With rev-vdW-DF2, we obtain for Th2Te3 [I4/mmm] a net magnetic moment of 0.00 μB per formula unit.